Computed values

AlLa₂O₆Rh (space group R-3), temperature: 300; Boltzmann equation in PET-MAD (on a structure that the potential relaxed and DFT didn't); phonon mean free path at 50% cumulative lattice thermal conductivity at 300 K (BTE, machine-learning potential) 2.6 nm